- Ca2Fe2N5Ta in C2, monoclinic: hybrid DFT (HSE06) unit-cell volume 236.0 Å³, number of atoms in the cell 20, volume per atom 11.80 Å³
- Ge3N8Zr3 in P-6, hexagonal: DFT (r2SCAN) unit-cell volume 207.7 Å³, number of atoms in the cell 14
- Au2N3Ti4 in P-3m1, trigonal: DFT-PBEsol unit cell volume 106.4 Å³, number of formula units Z 1, volume per atom 11.82 Å³
- CrIr3Ru2 in Amm2, orthorhombic: DFT (r2SCAN) cell volume (12 atoms) 162.6 Å³
- AuCoS2 in R-3m, rhombohedral: DFT-PBEsol cell volume V (hexagonal axes) 196.8 Å³, number of atoms in the cell 12
- HfSSe in Pnma, orthorhombic: DFT-PBEsol unit cell volume 247.6 Å³, number of formula units Z 4
- Ir3PtAl4 in Pmmm: PET-OMat-S (machine-learned potential) unit cell volume 111.9 Å³, number of formula units Z 1
- AlAsBiP in P3m1, trigonal: LAK unit cell volume 116.2 Å³, number of formula units Z 1, volume per atom 29.04 Å³
- PSeSn in Immm, orthorhombic: DFT-PBEsol unit cell volume 289.4 Å³, number of atoms in the cell 12, volume per atom 24.12 Å³
- AsBi3Y4 in Cmmm, orthorhombic: mBEEF cell volume V 473.0 Å³, number of formula units Z 2
- PtS6SnZr in P3m1, trigonal: PET-MAD-S 1.6+D3(BJ) (machine-learned potential) unit-cell volume (Z = 1) 190.6 Å³
- AsTe in Fm-3m, cubic: DFT (r2SCAN) volume of the conventional unit cell 205.7 Å³, number of formula units Z 4
- MoSiV2 in Ama2, orthorhombic: DFT-PBEsol unit cell volume (Z = 4) 210.6 Å³
- MoO6ScSr2 in P2_1/c, monoclinic: r²SCAN+U unit cell volume 258.4 Å³, number of atoms in the cell 20
- AlRu3U2 in P6_3/mmc, hexagonal: SevenNet-0 (machine-learned potential) (remark: doubtful: it relaxed to a cell whose proportions differ from the given one's by over 8%) unit cell volume (Z = 2) 212.4 Å³
- AlAu2Hf in Fm-3m, cubic: optB86b-vdW unit cell volume 284.0 Å³, number of formula units Z 4